First-principles data

Formula  Symmetry  Theory  Result
Ca3Co4Ge4  I-43m  DFT (r2SCAN)  cell volume (22 atoms) 377.7 Å³; volume per atom 17.17 Å³
Nb4AlSn  I422, tetragonal  DFT (r2SCAN)  cell volume 222.8 Å³; number of atoms in the cell 12
33R-SiC  R3m  Tersoff (force field)  cell volume (hexagonal axes) 646.6 Å³; number of formula units Z 33
La4SbAs2Se  P2/m, monoclinic  r2SCAN+rVV10  cell volume 243.5 Å³; number of formula units Z 1; volume per atom 30.44 Å³
Na2YAgI2Br4  P1, triclinic  WC  cell volume (10 atoms) 327.7 Å³; volume per atom 32.77 Å³
Ba3Sc2NbO9  P-3m1, trigonal  DFT (r2SCAN)  cell volume (15 atoms) 213.0 Å³
NiB2  P63/mmc, hexagonal  hybrid DFT (HSE06)  cell volume (Z = 2) 47.27 Å³
NaCsTe  P4/nmm  DFT-LDA  cell volume (Z = 2) 230.3 Å³
IrPdGe2  Pmn21  DFT (r2SCAN)  cell volume 126.2 Å³; number of atoms in the cell 8
In3BP2Sb2  Pmm2, orthorhombic  DFT (PBEsol)  cell volume (8 atoms) 202.3 Å³; volume per atom 25.29 Å³
RbPtO6I  P312, trigonal  MACE-MPA-0 (machine-learned potential)  cell volume (Z = 1) 155.3 Å³
Zr2Hf3TiO2  Imm2  DFT (PBEsol)  cell volume 260.8 Å³; number of atoms in the cell 16
Ba2NiPdIn4  Amm2  DFT (r2SCAN)  cell volume 427.4 Å³; number of formula units Z 2; volume per atom 26.71 Å³
Li2CdCoN2  Cm, monoclinic  AM05  cell volume 133.4 Å³; number of atoms in the cell 12; volume per atom 11.11 Å³
WVN2  P-6m2  DFT (r2SCAN)  cell volume 37.61 Å³; number of atoms in the cell 4
LaY4As5  R-3m, rhombohedral  DFT (r2SCAN)  cell volume (hexagonal axes) 770.3 Å³; number of formula units Z 3; volume per atom 25.68 Å³
Ge2C3  R-3m, rhombohedral  DFT (r2SCAN)  cell volume (hexagonal axes) 326.7 Å³; number of formula units Z 6
Tb5GeSi2  Cmcm, orthorhombic  DFT (r2SCAN)  cell volume (Z = 4) 801.6 Å³
GeAs4  R-3m, rhombohedral  r2SCAN+rVV10  cell volume (hexagonal axes) 291.1 Å³; number of atoms in the cell 15
SnGe  Amm2, orthorhombic  DFT-LDA  cell volume 353.9 Å³; number of formula units Z 8
TaPtNi2  P4/mmm, tetragonal  SevenNet-l3i5 (machine-learned potential)  cell volume 54.56 Å³; number of formula units Z 1
Ti3Mo2Ni  P4/mmm, tetragonal  TPSS  cell volume (6 atoms) 89.08 Å³
CdZnO2  Pna21, orthorhombic  MACE-MPA-0 (machine-learned potential)  cell volume 231.9 Å³; number of formula units Z 4; volume per atom 14.50 Å³
HfMoWTiO8  Pmmm, orthorhombic  DFT (PBE)  cell volume 140.6 Å³; number of formula units Z 1; volume per atom 11.71 Å³